## intermetallic Mn2CoAl in F-43m, #216
r²SCAN results
remark: doubtful: the run may have ended in a false, metastable or unconverged electronic or spin state
conventional cell volume (Z = 4): 206.0 Å³
volume per atom: 12.88 Å³

## Cu2InGaS4 in I-4
PBE+D3(BJ) results
conventional cell volume: 318.0 Å³
number of formula units Z: 2